DFT results

According to PBEsol, Pb2HgSeTe2 (space group Imm2) has an average volume per atom of 29.5 Å3/atom.
At the r2SCAN level, Cs4Nb3Si4O17 (space group C2/m) shows an average volume per atom of 15.6 Å3/atom.